Computed values

## WLaN3 (R3m)
DFT (r2SCAN) results
unit cell volume (hexagonal axes): 195.6 Å³
number of formula units Z: 3

## AgPt5 (P-62m)
hybrid DFT (HSE06) results
volume of the unit cell: 93.27 Å³
number of atoms in the cell: 6

## Bi3AsS3 (P21/m)
PET-MAD-S 1.6 (machine-learned potential) results
volume of the unit cell: 388.6 Å³
number of atoms in the cell: 14

## Ag40GeSi7O32 (Cm)
r2SCANh results
cell volume V (160 atoms): 2272 Å³
volume per atom: 14.20 Å³

## FeCsO2 (Fd-3m)
hybrid DFT (HSE06) results
unit cell volume: 620.2 Å³
number of atoms in the cell: 32

## Nb6HfCr5Se18 (P-31m)
DFT (r2SCAN) results
cell volume: 618.0 Å³
number of atoms in the cell: 30

## Ru2CaGeN (Cmcm)
DFT (r2SCAN) results
cell volume: 308.6 Å³
number of formula units Z: 4
volume per atom: 15.43 Å³

## fluorite-type PtAl2 (Fm-3m)
EAM (force field) results
unit cell volume: 202.8 Å³
number of atoms in the cell: 12

## In2AlP2Bi (P-3m1)
DFT (r2SCAN) results
volume of the unit cell (Z = 1): 133.9 Å³

## GaKGeTe3 (Cmcm)
r2SCAN+rVV10 results
volume of the conventional unit cell: 747.1 Å³
number of atoms in the cell: 24
volume per atom: 31.13 Å³

## GaKSb2 (P42/mnm)
r2SCAN+rVV10 results
conventional cell volume (16 atoms): 525.1 Å³
volume per atom: 32.82 Å³

## WC-type NbN (P-6m2)
DFT-PBE results
unit cell volume (Z = 1): 21.86 Å³

## MoNbB2 (Amm2)
PET-OMAD-S (machine-learned potential) results
unit cell volume (Z = 2): 85.28 Å³

## ZnTi6Te2 (P-62m)
hybrid DFT (HSE06) results
unit-cell volume (9 atoms): 159.1 Å³
volume per atom: 17.68 Å³

## NpNaK2O4 (P2/m)
r2SCAN+U results
cell volume (Z = 1): 127.8 Å³
volume per atom: 15.97 Å³

## Sn2PdTi8 (C2/m)
DFT (r2SCAN) results
conventional cell volume: 388.7 Å³
number of formula units Z: 2

## Zn2CaSb2 (P-3m1)
r2SCAN+rVV10 results
volume of the conventional unit cell (5 atoms): 125.5 Å³

## SrBaAg2Sb2 (P-4m2)
hybrid DFT (HSE06) results
cell volume (6 atoms): 202.9 Å³
volume per atom: 33.81 Å³

## Sn6Fe6Gd (P6/mmm)
PBE+U results
unit cell volume (Z = 1): 229.8 Å³

## liberite (BeLi2SiO4)
DFT (r2SCAN) results
conventional cell volume: 140.5 Å³
number of atoms in the cell: 16

## ZrTiTeSe2S (P2/m)
r2SCAN+D3(BJ) results
unit-cell volume: 291.8 Å³
number of atoms in the cell: 12

## NbTaN (P4/nmm)
DFT (r2SCAN) results
conventional cell volume: 78.71 Å³
number of formula units Z: 2

## Ge3Si (P-4m2)
DFT (r2SCAN) results
volume of the conventional unit cell: 88.16 Å³
number of atoms in the cell: 4

## cubic BaCl2
DFT (r2SCAN) results
volume of the unit cell: 394.4 Å³
number of formula units Z: 4
volume per atom: 32.86 Å³